According to r2SCAN with spin–orbit coupling, Ti3NbFe8 [R3m] has a Nb orbital moment for magnetization along the a axis of -0.010 μ_B.

According to r2SCAN with spin–orbit coupling, Cr2(CN2)3 (chromium carbodiimide) [R-3c] has an orbital moment of Cr for c-axis magnetisation of -0.023 μ_B and a Cr orbital moment for magnetization along the a axis of -0.024 μ_B.

At the r2SCAN with spin–orbit coupling level, Fe2 Mg3 O5 [P-1] shows a Fe orbital moment for magnetization along [0.47 1 0.24] of 0.054 μ_B and a Fe orbital moment for magnetization along [1 −0.47 −0.27] of 0.051 μ_B.

According to r2SCAN with spin–orbit coupling, Fe1 Hf1 Ir1 Sn1 [F-43m] has an orbital moment of Ir for c-axis magnetisation of 0.032 μ_B.